Crystal  Symmetry  Case  Method  Result
CaK2S4Sn  #10  -  r2SCAN  lowest zone-center optical phonon frequency (negative if imaginary) 71.51 cm⁻¹
Ba3NaNbO6  #167  -  r2SCAN  phonon free energy F_ph(50 K) 48 meV/atom; phonon free energy F_ph(100 K) 45 meV/atom; phonon free energy F_ph(200 K) 31 meV/atom; phonon free energy F_ph(298 K) 8 meV/atom; phonon free energy F_ph(600 K) -103 meV/atom; phonon free energy F_ph(1000 K) -307 meV/atom
Ca2SCl2  P-3m1  -  rev-vdW-DF2  lowest zone-center optical phonon frequency (negative if imaginary) 93.18 cm⁻¹; basal-plane (⊥ c) lattice thermal conductivity at T = 300 K 7.226 W/(m K)
AcS6Sb3  #11  -  r2SCAN+rVV10  energy above the hull (EAH) 13 meV/atom; cohesive energy E_c 3.93 eV atom⁻¹; mass per unit volume 4.93 g/cm^3; formation energy per atom including spin-orbit coupling -0.857 eV atom⁻¹
K3La3S8U  #166  -  r2SCAN+rVV10  formation energy per atom -2.10 eV atom⁻¹
Zn4MnS5  P3m1  at 300 K  r2SCAN  phonon frequency below which 50% of the heat is carried for a grain size of 100 nm 70 cm⁻¹; phonon frequency below which 90% of the heat is carried for a grain size of 100 nm 140 cm⁻¹
AlCHf3N  #164  -  r2SCAN  ⟨q_Bader⟩(Hf) 1.68 e; ⟨q_Bader⟩(Al) -0.88 e; ⟨q_Bader⟩(C) -2.16 e; ⟨q_Bader⟩(N) -1.99 e
CuGeIn2O6  #15  -  r2SCAN+rVV10  largest atomic magnetic moment 0.68 Bohr magnetons; μ_0M 0.00 T; energetic preference for ferromagnetism over the lowest-lying alternative ordering -1 meV per magnetic atom
BeCd3Se4  #215  Br dopant on a Se site (Br_Se), defect formation energy minimized over growth conditions  r2SCAN+rVV10 with HSE06 band edges  formation energy at the VBM for charge state +1 -1.01 eV; formation energy at the VBM for charge state 0 1.09 eV; formation energy at the VBM for charge state -1 3.57 eV
Pt2RhSi  #12  -  PBEsol  calculated band gap E_g 0.00 eV
CoPt5  #38  -  r2SCAN  mass per unit volume 19.1 g/cm^3
AgAsPbTe3  #11  -  r2SCAN+rVV10  As quadrupolar coupling magnitude 32.7 MHz; position of the highest-frequency peak in the arsenic NQR spectrum 17.3 MHz
CuGaMg4  #97  -  r2SCAN  formation energy per atom -0.11 eV atom⁻¹
MoS2/WSi2N4 vdW heterojunction  -  -  r2SCAN+rVV10  interface binding energy 19.45 meV/Å^2; interlayer separation 3.246 Å; interfacial dipole shift 0.161 eV
Pt2Te3 (0001) on a Ni5Ge3 (100) substrate  -  -  r2SCAN+rVV10  work of interfacial separation 1.49 J/m²; minimum interfacial distance 2.47 Å; work function difference (Pt2Te3 minus Ni5Ge3) -0.183 eV
BiKO3  #63  -  HSE06  calculated smallest valence-to-conduction band separation at the same k-point 2.10 eV; mass per unit volume 6.49 g/cm^3; formation energy with respect to competing phases 52 meV/atom